First-principles data

GeAs4Te7 [P-3m1, #164]
functional: GW (G₀W₀@r²SCAN)
VBM quasiparticle weight Z: 0.76
QP weight at the CBM: 0.76